Simulation summary

| formula | symmetry | functional | volume of the conventional unit cell (12 atoms) [Å³] |
|---|---|---|---|
| orthorhombic FeCa₂O₃ | Immm, No. 71 | PBEsol | 144.7 |